{"compound": "ordered PbZr₀.₇₅Ti₀.₂₅O₃", "space_group": "No. 1", "system": "N-for-O substitution (N_O), 1a position with (x, y, z) = (0.03, 0.38, 0.02)", "method": "DD-RSH-CAM", "remark": "further charges may be stable", "(+3/-1) defect level above the top of the valence band [eV]": 1.74, "(+3/-1) defect level below the bottom of the conduction band [eV]": 2.70}